Computed values

Q: What does r2SCAN give for tetragonal ordered Sc<sub>0.5</sub>In<sub>0.5</sub>N [No. 122]?
A: The unit cell volume is 241.4 Å³ and the number of atoms in the cell is 16.